Task: estimate the DFT-r2SCAN result for Ti3Zn5 in I4/mmm.
Answer: net moment per formula unit 0.93 μB